Sr3NiGa10 in Pmmm | r2SCAN | wavelength (dip in reflectance) 480 nm | reflectance (dip in reflectance) 50 %
tetragonal Ti₃PdC in I4/mcm | r2SCAN | wavelength (dip in reflectance) 580 nm | reflectance (dip in reflectance) 44 %
orthorhombic SrAg₂BSe₄ in I222 | r2SCAN | wavelength (dip in reflectance) 630 nm | reflectance (dip in reflectance) 12 %
tetragonal BaNiIrP₂ in I-4m2 | r2SCAN | wavelength (dip in reflectance) 560 nm | reflectance (dip in reflectance) 28 %
monoclinic La₄IrTe₂S in P2/m | r²SCAN+rVV10 | wavelength (dip in reflectance) 650 nm | reflectance (dip in reflectance) 24 %
hexagonal YIr₃Ge₂ in P6/mmm | r2SCAN | wavelength (dip in reflectance) 420 nm | reflectance (dip in reflectance) 35 %
Pd6AuIn5 in Immm | r2SCAN | wavelength (dip in reflectance) 510 nm | reflectance (dip in reflectance) 35 %
tetragonal Ta₃RhIr₂ in P4/mmm | r2SCAN | wavelength (dip in reflectance) 730 nm | reflectance (dip in reflectance) 40 %
monoclinic Y₂Ru₂Si₂B in C2/m | r2SCAN | wavelength (dip in reflectance) 660 nm | reflectance (dip in reflectance) 41 %
Sc4Te5Se in C2/m | r²SCAN+rVV10 | wavelength (dip in reflectance) 440 nm | reflectance (dip in reflectance) 31 %
hexagonal YPd₂Sn in P6₃/mmc | r2SCAN | wavelength (dip in reflectance) 530 nm | reflectance (dip in reflectance) 24 %
hexagonal BaZnGe in P6₃/mmc | r2SCAN | wavelength (dip in reflectance) 520 nm | reflectance (dip in reflectance) 33 %
rhombohedral CuAg₄S₂ in R-3m | r2SCAN | wavelength (dip in reflectance) 490 nm | reflectance (dip in reflectance) 24 %
Ru2PdZn9 in P4/mmm | r2SCAN | wavelength (dip in reflectance) 410 nm | reflectance (dip in reflectance) 39 %
hexagonal Y₃NiAl₃Ge₂ in P-62m | r2SCAN | wavelength (dip in reflectance) 600 nm | reflectance (dip in reflectance) 46 %
monoclinic Ca₂PtSn₂ in C2/m | r2SCAN | wavelength (dip in reflectance) 520 nm | reflectance (dip in reflectance) 41 %